Computed values

Within hybrid DFT (HSE06), elpasolite Cs2NaYbF6 is found to have a cell volume V of 737.6 Å³ and a number of formula units Z of 4.
Within DFT-PBEsol, CaLa2Zn (P4mm) is found to have a volume of the unit cell of 120.0 Å³ and a number of atoms in the cell of 4.
Within DFT (r2SCAN), NbRh4Al5 (P4/mmm) is found to have a unit cell volume (Z = 1) of 138.9 Å³.
NbVSe5 (Pmn21) was studied in PET-OMAD-S (machine-learned potential) (remark: doubtful: it relaxed to a cell whose proportions differ from the given one's by over 8%), where its unit-cell volume equals 354.7 Å³ and its number of atoms in the cell equals 14.
Nb4W5Ta (P4/mmm) was studied in DFT (r2SCAN), where its cell volume V equals 168.2 Å³, its number of formula units Z equals 1 and its volume per atom equals 16.82 Å³.
Within r²SCAN+rVV10, LaEuSe2 (R-3m) is found to have a unit cell volume (hexagonal axes, Z = 3) of 334.6 Å³.
orthorhombic Rb2MoO4 (Pnma) was studied in DFT (r2SCAN), where its unit cell volume equals 572.0 Å³ and its number of atoms in the cell equals 28.
Within PBE+U, KCoZn3F9 (Cc) is found to have a unit cell volume of 1013 Å³ and a number of formula units Z of 4.
Within PET-OMat-S+D3(BJ) (machine-learned potential), Sb2S3 (R-3m) is found to have a unit cell volume (hexagonal axes, Z = 3) of 358.0 Å³.
Within DFT (r2SCAN), KCd4Bi3 (R-3m) is found to have a unit cell volume (hexagonal axes, Z = 3) of 795.8 Å³.
rock-salt BaTe (Fm-3m) was studied in PET-OMat-S (machine-learned potential), where its unit cell volume equals 356.5 Å³, its number of formula units Z equals 4 and its volume per atom equals 44.57 Å³.
Within DFT-PBE, SrFe2As2 (I4/mmm) is found to have a unit cell volume of 189.5 Å³, a number of atoms in the cell of 10 and a volume per atom of 18.95 Å³.
YSi3 (I4/mmm) was studied in DFT-PBEsol, where its volume of the conventional unit cell equals 548.4 Å³ and its number of atoms in the cell equals 32.
Fe2PdAu (P4mm) was studied in DFT (r2SCAN), where its conventional cell volume (Z = 1) equals 57.16 Å³.
GeBiSbS4 (R3m) was studied in rev-vdW-DF2, where its cell volume (hexagonal axes, 21 atoms) equals 500.0 Å³.
Within DFT-PBEsol, Ag2Mo2O7 (P-1) is found to have a unit cell volume of 294.3 Å³ and a number of formula units Z of 2.
Within DFT (r2SCAN), HfRh2P2 (P-3m1) is found to have a unit cell volume (Z = 1) of 77.38 Å³.
Within optB88-vdW, Sn2WMoS8 (P3m1) is found to have a conventional cell volume of 247.6 Å³ and a number of formula units Z of 1.
Within vdW-DF3-opt2, ZrGeTe4 (Cmc21) is found to have a conventional cell volume (24 atoms) of 704.2 Å³.
SrSn3Te4 (Pm-3m) was studied in DFT-PBEsol, where its volume of the unit cell (Z = 1) equals 269.0 Å³.
Cr2SeS2 (Immm) was studied in DFT (r2SCAN), where its cell volume V (10 atoms) equals 189.9 Å³.
Hf3Ge2 (P4/mbm) was studied in MACE-MPA-0 (machine-learned potential), where its cell volume (10 atoms) equals 186.8 Å³.
CdSnMgO3 (P4mm) was studied in CHGNet 0.3.0+D3(BJ) (machine-learned potential), where its unit cell volume (12 atoms) equals 165.1 Å³.
CdI2-type VI2 (P-3m1) was studied in HSE06+D3, where its unit cell volume (3 atoms) equals 100.1 Å³ and its volume per atom equals 33.38 Å³.